DFT results

r²SCAN+rVV10 gives P42/nmc ZrO2(100) on Fm-3m Li3Sb(110) an ideal work of separation (W$_{sep}$) of 1.31 J/m², a shortest distance across the interface of 1.88 Å and an interface dipole potential step ΔV of -1.94 eV.

r²SCAN gives Gd$_{8}$RhTa$_{7}$O$_{30}$(O$_{2}$) (C2) a shear modulus of 67 GPa and a Young's modulus of 177 GPa.

r²SCAN+U predicts that Rb$_{2}$ZnCo$_{3}$F$_{12}$ (P-1) has a rubidium electric field gradient (V$_{zz}$) of 0.68 ×10²¹ V/m², a η$_{Q}$(Rb) of 0.27, an absolute value of eQV_zz/h at the rubidium nucleus of 2.20 MHz, a max. NQR freq. (Rb) of 1.11 MHz, a zinc electric field gradient (V$_{zz}$) of -4.24 ×10²¹ V/m² and a η$_{Q}$(Zn) of 0.79.

LAK gives SrCaPd2O6 (Amm2) (-0.8% uniaxial strain along [010]) (remark: doubtful) a m$_{e}$* of 1.40 mₑ.

r²SCAN gives TiCuSiAs (P4/nmm) a number of 3d electrons per titanium atom in filled states of 3.0, an occupied Ti 3d band centre relative to E$_{F}$ of -2.41 eV, a number of 3d electrons per copper atom in filled states of 9.7, an occupied Cu 3d band centre relative to E$_{F}$ of -3.72 eV, a number of 3p electrons per silicon atom in filled states of 2.9 and an occupied Si 3p band centre relative to E$_{F}$ of -4.23 eV.

r²SCAN predicts that Fe$_{2}$NiPt$_{4}$Cu (P4mm) has an absolute local spin moment on Fe including SOC of 3.29 Bohr magnetons, an absolute local spin moment on Ni including SOC of 1.01 Bohr magnetons and a total spin moment (SOC included) of 8.62 μB per formula unit.

r²SCAN+rVV10 predicts that non-crystalline B$_{47}$N$_{41}$H$_{12}$ (ρ = 2.816 g/cm³) (remark: a learned potential made the glass; the glass is under strong stress) has a pressure of 10.3 GPa.

r²SCAN+SOC predicts that holes in Cs$_{2}$RbYF$_{6}$ (Fm-3m) has a 900 K Seebeck coefficient when doped to 1e+18 carriers per cubic centimeter of 934 μV/K, a 900 K Seebeck coefficient when doped to 1e+19 carriers per cubic centimeter of 736 μV/K, a 900 K Seebeck coefficient when doped to 1e+20 carriers per cubic centimeter of 538 μV/K and a 900 K Seebeck coefficient when doped to 1e+21 carriers per cubic centimeter of 339 μV/K.